HSE06 run on CoRh6Ag (P4/mmm) (remark: not the ground state) finished: DOS near EF (about ±0.4 eV) = 0.812 states/eV per atom, largest atomic spin magnetic moment = 2.484 μB
PBEsol run on V2MnPd9 (P4/mmm) finished: DOS near EF (about ±0.4 eV) = 0.862 states/eV per atom, spin polarisation in the vicinity of the Fermi level = 45.73 %, modulus of rigidity (Hill average) = 92.03 GPa, VRH-averaged elastic modulus E = 239.9 GPa, c11 = 284.7 GPa, c12 = 165.1 GPa